- zinc-blende AlP, v_Al⁰ defect, Al-rich limit: DFT (r2SCAN) unrelaxed formation energy 5.51 eV, change of net moment 3 μB